Computed values

formula; space group; functional; spectral extent of optical hyperbolicity [eV]; ⟨ε2^inter⟩ (800–2500 nm)
SnRuY2C; P4/mmm, #123; r²SCAN; 0.00; 25